Within r2SCAN shifted to the HSE06 gap+SOC, triclinic CaBi2B4O10 (No. 2) is found to have a long-wavelength index of refraction of 1.93, an optical dielectric constant of 3.74, a n at 589 nm of 1.98, a zero-frequency electronic birefringence Δn(0) of 0.066, an optical birefringence at 589 nm of 0.071 and an Abbe number (νd) of 27.
monoclinic CsNbOCl4 (No. 5) was studied in r2SCAN+rVV10 shifted to the HSE06 gap, where its long-wavelength index of refraction equals 1.93, its optical dielectric constant equals 3.72, its n at 589 nm equals 2.00, its zero-frequency electronic birefringence Δn(0) equals 0.108, its optical birefringence at 589 nm equals 0.148 and its Abbe number (νd) equals 18.
Cr3B7O13F (F-43c) was studied in r2SCAN+U shifted to the HSE06 gap, where its long-wavelength index of refraction equals 1.67, its optical dielectric constant equals 2.80, its n at 589 nm equals 1.69, its Abbe number (νd) equals 74, its lowest photon energy with direct absorption coefficient α_dir ≥ 1 μm⁻¹ equals 4.84 eV and its calculated optical absorption onset relative to Eg equals 0.01 eV.
monoclinic iron indium oxide Fe2InO4 (No. 8) was studied in r2SCAN+U shifted to the HSE06 gap, where its long-wavelength index of refraction equals 2.50, its optical dielectric constant equals 6.27, its n at 589 nm equals 2.07, its zero-frequency electronic birefringence Δn(0) equals 0.799, its optical birefringence at 589 nm equals 0.604 and its lowest photon energy with direct absorption coefficient α_dir ≥ 1 μm⁻¹ equals 0.99 eV.
tetragonal NaPbBrF2 (No. 99) was studied in r2SCAN shifted to the HSE06 gap+SOC, where its long-wavelength index of refraction equals 1.81, its optical dielectric constant equals 3.29, its n at 589 nm equals 1.87, its zero-frequency electronic birefringence Δn(0) equals 0.116, its optical birefringence at 589 nm equals 0.139 and its Abbe number (νd) equals 20.
monoclinic praseodymium samarium bromide PrSmBr5 (No. 11) was studied in r2SCAN+rVV10 shifted to the HSE06 gap, where its long-wavelength index of refraction equals 2.35, its optical dielectric constant equals 5.50, its n at 589 nm equals 2.21, its zero-frequency electronic birefringence Δn(0) equals 0.333, its optical birefringence at 589 nm equals 0.662 and its lowest photon energy with direct absorption coefficient α_dir ≥ 1 μm⁻¹ equals 1.11 eV.
trigonal potassium sodium platinum hydride KNaPtH6 (No. 149) was studied in r2SCAN shifted to the HSE06 gap, where its long-wavelength index of refraction equals 1.73, its optical dielectric constant equals 2.98, its n at 589 nm equals 1.77, its zero-frequency electronic birefringence Δn(0) equals 0.004, its optical birefringence at 589 nm equals 0.005 and its Abbe number (νd) equals 26.
Within r2SCAN+U shifted to the HSE06 gap, rhombohedral strontium lutetium chromium oxide Sr3LuCrO6 (No. 167) is found to have a long-wavelength index of refraction of 1.94, an optical dielectric constant of 3.78, a n at 589 nm of 1.98, a zero-frequency electronic birefringence Δn(0) of 0.092, an optical birefringence at 589 nm of 0.104 and an Abbe number (νd) of 37.
orthorhombic lithium chromium oxide Li2CrO2 (No. 71) was studied in r2SCAN+U shifted to the HSE06 gap, where its long-wavelength index of refraction equals 1.96, its optical dielectric constant equals 3.82, its n at 589 nm equals 2.04, its zero-frequency electronic birefringence Δn(0) equals 0.184, its optical birefringence at 589 nm equals 0.268 and its Abbe number (νd) equals 15.
Rb2B2P2O9 (P-1) was studied in r2SCAN shifted to the HSE06 gap, where its long-wavelength index of refraction equals 1.58, its optical dielectric constant equals 2.48, its n at 589 nm equals 1.59, its zero-frequency electronic birefringence Δn(0) equals 0.018, its optical birefringence at 589 nm equals 0.019 and its Abbe number (νd) equals 91.
orthorhombic I2BrCl (No. 36) was studied in r2SCAN+rVV10 shifted to the HSE06 gap, where its long-wavelength index of refraction equals 2.37, its optical dielectric constant equals 5.62, its n at 589 nm equals 2.65, its zero-frequency electronic birefringence Δn(0) equals 1.154, its optical birefringence at 589 nm equals 1.578 and its Abbe number (νd) equals 5.4.
Within r2SCAN+rVV10 shifted to the HSE06 gap, tetragonal thallium cadmium selenide Tl2CdSe4 (No. 82) is found to have a long-wavelength index of refraction of 3.07, an optical dielectric constant of 9.41, a n at 589 nm of 3.53, a zero-frequency electronic birefringence Δn(0) of 0.098, an optical birefringence at 589 nm of 0.033 and a lowest photon energy with direct absorption coefficient α_dir ≥ 1 μm⁻¹ of 0.95 eV.